Computed values

| Crystal | Symmetry | Case | Theory | n_film(230 nm) | k_film(230 nm) |
|---|---|---|---|---|---|
| Rh-Cd-Bi compound RhCdBi | F-43m, #216 | gap: HSE06, wavelength: 230, period: 93, width: 28, height: 139 | r²SCAN+rVV10, with independent particles | 2.17 | 2.04 |